When monoclinic In₂HgSe₄ (P2₁/m, #11) is calculated with HSE06+D3, the magnetic moment is 0.00 μB/formula unit.

We ran HSE06 on rhombohedral AuPrO₃ (R-3c, #167) (remark: another spin order may be lower) and found that its magnetic moment is 1.94 μB/formula unit.

We ran r2SCAN on monoclinic AlCoPr₂O₆ (P2₁/c, #14) (remark: 4f moments left out) and found that its magnetic moment is 0.00 μB/formula unit.

When Sr2AgIrO6 (P-1) is calculated with r2SCAN, the magnetic moment is 0.00 μB/formula unit.

When tetragonal Mg₅LaBa₄ (P4/mmm, #123) is calculated with r2SCAN, the magnetic moment is 0.24 μB/formula unit.

We ran r2SCAN on γ-SnF₂ and found that its magnetic moment is 0.00 μB/formula unit.

We ran PBEsol on HfV3O8 (Cmmm) (remark: another spin order may be lower) and found that its magnetic moment is 3.0 μB/formula unit.

We ran HISS on orthorhombic Mn₂LaSbAs (Cmcm, #63) (remark: another spin order may be lower) and found that its magnetic moment is 8.92 μB/formula unit.

We ran r2SCAN on tetragonal Al₆TaHf (P4/mmm, #123) and found that its magnetic moment is 0.00 μB/formula unit.

We ran PBE on monoclinic Al₅Cu₃NiFe (Cm, #8) and found that its magnetic moment is 0.00 μB/formula unit.

We ran r2SCAN on rhombohedral NbTaNa₂O₆ (R-3, #148) and found that its magnetic moment is 0.00 μB/formula unit.

When 1T-PtTe₂ is calculated with r2SCAN+rVV10, the magnetic moment is 0.00 μB/formula unit.

When thortveitite-type Mn2P2O7 (C2/m) is calculated with PBE+U, the magnetic moment is 0.00 μB/formula unit.

We ran HSE06+D3 on trigonal HfBrCl (P-3m1, #164) and found that its magnetic moment is 0.00 μB/formula unit.

We ran r2SCAN on monoclinic BaTeO₆S (P2₁, #4) and found that its magnetic moment is 0.00 μB/formula unit.

When monoclinic Ti₂VSe₄Te₂ (C2/m, #12) is calculated with LDA (remark: another spin order may be lower), the magnetic moment is 1.05 μB/formula unit.